DFT results

r2SCAN+rVV10 with HSE06 band edges predicts that a Cl-site vacancy (VCl) in C$_{4}$H$_{2}$Cl$_{2}$N$_{4}$O$_{2}$ (C2/c) (8f site, fractional coordinates 0.16, 0.24, 0.36) (remark: further charges may be stable) has a number of singly occupied orbitals in the +1 charge state of 0.00 and a number of singly occupied orbitals in the 0 charge state of 1.
r2SCAN+rVV10 with HSE06 band edges gives a P-site vacancy (VP) in orthorhombic silicon diphosphide (Pbam) (at (x, y, z) = (0.17, 0.3, 0), Wyckoff 4g) (remark: further charges may be stable) a number of singly occupied orbitals in the +1 charge state of 0.00, a number of singly occupied orbitals in the 0 charge state of 1 and a number of singly occupied orbitals in the -1 charge state of 0.00.
r2SCAN with HSE06 band edges predicts that Li on Zn's site in BaZn2(PO4)2 (P21/c) (site 4e at 0.43 0.07 0.71) (remark: further charges may be stable) has a number of singly occupied orbitals in the 0 charge state of 1 and a number of singly occupied orbitals in the -1 charge state of 0.00.
r2SCAN with HSE06 band edges gives a Zn-site vacancy (VZn) in ordered Cd$_{0.125}$Zn$_{0.875}$Se (F$\bar{4}$3m) (4b (0.5, 0.5, 0.5)) a number of singly occupied orbitals in the +2 charge state of 0.00, a number of singly occupied orbitals in the -1 charge state of 1 and a number of singly occupied orbitals in the -2 charge state of 0.00.
r2SCAN+rVV10 with HSE06 band edges gives Bi-site O (OBi) in BaMg$_{5}$Bi$_{4}$ (P$\bar{3}$m1) (Wyckoff position 2d (1/3, 2/3, 0.4)) a number of singly occupied orbitals in the +1 charge state of 0.00, a number of singly occupied orbitals in the 0 charge state of 1 and a number of singly occupied orbitals in the -1 charge state of 0.00.
r2SCAN with HSE06 band edges predicts that Ti vacancy in MgTi2O2(PO4)2 (P21/c) has a number of singly occupied orbitals in the -4 charge state of 0.00.
r2SCAN with HSE06 band edges predicts that interstitial O in monoclinic Dy2O3 (C2/m) (remark: further charges may be stable) has a number of singly occupied orbitals in the +1 charge state of 1, a number of singly occupied orbitals in the 0 charge state of 0.00 and a number of singly occupied orbitals in the -2 charge state of 0.00.
r2SCAN with HSE06 band edges predicts that Sr-site Cr (CrSr) in Ba$_{2}$SrO$_{3}$ (Immm) has a number of singly occupied orbitals in the +4 charge state of 0.00, a number of singly occupied orbitals in the +3 charge state of 1, a number of singly occupied orbitals in the +2 charge state of 2, a number of singly occupied orbitals in the +1 charge state of 3, a number of singly occupied orbitals in the 0 charge state of 4 and a number of singly occupied orbitals in the -1 charge state of 5.